Computed values

Q: What does DFT (PBEsol) give for V2Te3 (P-31c) (remark: another spin order may be lower)?
A: The total spin moment is 3.40 μB per formula unit.

Q: What does r2SCAN meta-GGA give for Mn5Na2Sb4 (R-3m) (remark: the magnetic order is undecided)?
A: The total spin moment is 5.00 μB per formula unit.

Q: What does r2SCAN+rVV10 give for PuCd2Cs3Cl9 (P-3m1)?
A: The total spin moment is 0.00 μB per formula unit.

Q: What does r2SCAN meta-GGA give for CuY3 (Pnma)?
A: The total spin moment is 0.6 μB per formula unit.